Computed values

monoclinic Cs2NiAtO6 in C2/m, monoclinic was studied in r²SCAN+U, where its mean Bader charge on cesium atoms equals 0.90 e, its mean Bader charge on nickel atoms equals 1.38 e, its mean Bader charge on astatine atoms equals 3.16 e and its mean Bader charge on oxygen atoms equals -1.06 e.
monoclinic KSrPtO3 in C2/m, monoclinic was studied in r2SCAN meta-GGA, where its absolute value of the spin moment μ_S at the Pt site (SOC included) equals 0.23 Bohr magnetons and its absolute value of the spin moment μ_S at the O site (SOC included) equals 0.10 Bohr magnetons.
Within r²SCAN+rVV10, Ba4In2O7 in Cmcm is found to have a minimum indium–oxygen bond distance d_min of 2.06 Å and a minimum barium–oxygen bond distance d_min of 2.49 Å.
Within r²SCAN+rVV10 shifted to the HSE06 gap, monoclinic Y2AtCl2 in C2/m, monoclinic is found to have a computed offset of the absorption onset above the band gap of 0.21 eV, an E_onset (direct absorption, α = 10/μm) of 1.43 eV, a direct optical absorption coefficient α at λ = 589 nm of 28 per μm and an ideal PCE at 0.5 μm absorber thickness (direct transitions only) of 26.8 %.